With AM05+SOC, we obtain for Fe3Mg2Ge in R-3m (remark: other calculations of this phase find no net moment) a magnetic moment of 5.76 μB/formula unit.
Calculations on Pt3Lu4P4 in P-43m with r2SCAN+rVV10 yield a total magnetic moment of 0.00 μB per formula unit.
With PBE, we obtain for LiTaF6 in Fm-3m a magnetic moment of 0.00 μB per formula unit.
With PBE, we obtain for PtHoSi in Pnma (remark: 4f moments left out) a net moment of 0.00 μB/formula unit.
With r²SCAN, we obtain for Bi2Al9CaSb7Te in R3m a magnetic moment per formula unit of 0.00 μB.
Calculations on Ba2LiB5O10 in P2_1/m with r²SCAN yield a magnetic moment of 0.00 μB per formula unit.
Calculations on Hf4NaN5 in Immm with r²SCAN yield a magnetic moment per formula unit of 0.00 μB.
Calculations on Al8SiSb6Te in F-43m with r²SCAN yield a total spin moment of 0.00 μB per formula unit.
Calculations on ThMnO3 in Pnma with r2SCAN+U yield a magnetic moment of 0.00 μB per formula unit.
With r2SCAN+rVV10, we obtain for Be2Ni3KSb2 in R-3m a magnetic moment per formula unit of 0.00 μB.
With r²SCAN, we obtain for AlAuGeSe4 in Pc a magnetic moment of 0.00 μB/formula unit.
Calculations on Zr2MgSc2 in P-3m1 with r²SCAN yield a total spin moment of 0.00 μB/formula unit.